Computed values

At the r²SCAN+rVV10 level, the (001) surface of ThNI (P4/nmm) (ending in I over Th) shows a cleavage energy of 18.2 meV/Å^2 and a scalar surface stress ½ Tr f (positive if tensile) of 0.1 N/m.